Simulation summary

crystal; symmetry; case; functional; remark; result
SiSSe; C2/m; at 2 GPa; HSE06+D3; -; calculated band-gap energy 2.98 eV
CaMnSi; P4/nmm, tetragonal; -; r²SCAN; -; "hull distance 0.0 meV atom⁻¹; cohesive energy 3.85 eV atom⁻¹; ρ 3.29 g/cm^3"
FeNi9Ga2; P4/mmm, tetragonal; -; r²SCAN; -; electronic DOS at the Fermi energy 0.46 per eV per atom
Na(100) on a Ta2C(01-11) substrate; -; -; r2SCAN+rVV10; -; "ideal work of separation (W_sep) 1.01 J m-2; shortest film–substrate distance 2.47 angstrom; ΔΦ (Na relative to Ta2C) -1.89 eV"
amorphous Si55Al45 oxide; -; -; r²SCAN; a learned potential made the glass; formation energy -2.976 eV atom⁻¹
C18H16FNO2S2; P-1; -; HSE06; -; "calculated Eg (direct) 4.19 eV; calculated SOC-corrected band gap 4.16 eV"
YCu2In; P63/mmc, hexagonal; -; r²SCAN; -; "elastic stiffness C11 161 GPa; elastic stiffness C12 66.9 GPa; elastic stiffness C13 59.3 GPa; elastic stiffness C33 137 GPa; elastic stiffness C44 36.4 GPa"
Y2Sc2Ge2O; I4/mmm, tetragonal; -; r²SCAN; -; electronic DOS at the Fermi energy 0.35 per eV per atom
LaCuAs2; R-3m, rhombohedral; -; PBEsol; -; lowest zone-centre optic mode frequency (negative when imaginary) 92.14 cm^-1
ferroelectric orthorhombic hafnia; -; Au interstitial, at the allowed chemical potentials that minimize its formation energy; r2SCAN with HSE06 band edges; further charges may be stable; "formation energy at the VBM for charge state +4 0.69 eV; formation energy at the VBM for charge state +3 1.08 eV; formation energy at the VBM for charge state +2 2.71 eV; formation energy at the VBM for charge state +1 4.33 eV; formation energy at the VBM for charge state 0 7.88 eV; formation energy at the VBM for charge state -1 10.89 eV"
Cu2MgSn3S8; R-3m, rhombohedral; -; HSE06; -; "high-frequency dielectric constant 7.43; refractive index 2.73; refractive index anisotropy (Δn) 0.143; normal-incidence reflectivity from ε∞ 0.215; αe 46.3 Å³ per formula unit"
MnPdAl; P63/mmc, hexagonal; -; r²SCAN; -; "ρ 7.04 g/cm^3; energy relative to competing phases 8 meV atom⁻¹; cohesive energy 4.25 eV atom⁻¹; DOS at EF 0.33 per eV per atom"